First-principles data

- rhombohedral HgSiO3 (R-3c, rhombohedral): TM cell volume (hexagonal axes) 288.9 Å³, number of atoms in the cell 30
- cubic NbGe (niobium germanide) (P213, cubic): DFT-r2SCAN cell volume 135.4 Å³, number of formula units Z 4, volume per atom 16.93 Å³